Calculated properties

Formula, Space group, Case, Theory, DFT+U+V bandgap E_g (PBEsol functional) [eV]
WMoF6, "P4/mmm, #123", element: Mo, PBEsol+U+V (U and V by linear response), 3.37